Crystal; Symmetry; Theory; Volume of the unit cell (Z = 2) [Å³]
La2RhTe; P21/m, monoclinic; r2SCAN+rVV10; 234.2